{"formula": "Y2Mn2O7", "sg": "Fd-3m, no. 227", "case": "couplings: orders-hse06, transition: Curie, tesla: 5", "xc": "HSE06 fit to orders, Monte Carlo", "Curie point from an HSE06 fit to magnetic orderings [K]": 47, "measured": "Curie temperature 15 K (pyrochlore, atypical ferromagnet, long-range order uncertain, DC susceptibility)"}